Calculated properties

Within GFN1-xTB (tight binding), zinc-blende AlAs (F-43m) is found to have a conventional cell volume (8 atoms) of 173.3 Å³ and a volume per atom of 21.66 Å³. SnAl$_{2}$O$_{5}$ (Cmcm, No. 63) was studied in DFT (PBEsol), where its volume of the unit cell (32 atoms) equals 352.8 Å³ and its volume per atom equals 11.02 Å³. Ag9Cu (P4/m) was studied in DFT (PBEsol), where its conventional cell volume equals 161.3 Å³ and its number of formula units Z equals 1. InGa2Sb3 (Imm2) was studied in DFT (PBE), where its conventional cell volume equals 384.9 Å³ and its number of atoms in the cell equals 12.